{"formula": "BaSrBiBr", "sg": "R-3m", "xc": "PBEsol", "volume of the conventional unit cell (hexagonal axes) [Å³]": 974.3, "number of formula units Z": 6}
{"formula": "zincblende gallium antimonide", "xc": "PBE", "volume of the conventional unit cell [Å³]": 240.0, "number of atoms in the cell": 8}
{"formula": "PbO (lead(II) oxide)", "sg": "P4₂/mmc", "xc": "PBEsol", "volume of the conventional unit cell (Z = 2) [Å³]": 78.92}
{"formula": "CuInSn", "sg": "I4̄m2", "xc": "r2SCAN", "volume of the conventional unit cell [Å³]": 127.9, "number of formula units Z": 2, "volume per atom [Å³]": 21.31}
{"formula": "Ti₂Ta₂Ru₅Ni", "sg": "P4mm", "xc": "PBEsol", "volume of the conventional unit cell [Å³]": 142.9, "number of formula units Z": 1}
{"formula": "MgYPt₄", "sg": "F4̄3m", "xc": "HSEsol", "volume of the conventional unit cell [Å³]": 417.8, "number of atoms in the cell": 24, "volume per atom [Å³]": 17.41}
{"formula": "CaLa₃C", "sg": "Pm3̄m", "xc": "r2SCAN", "volume of the conventional unit cell [Å³]": 160.9, "number of atoms in the cell": 5, "volume per atom [Å³]": 32.18}
{"formula": "alpha-neptunium", "xc": "LDA+SOC", "volume of the conventional unit cell (8 atoms) [Å³]": 140.0}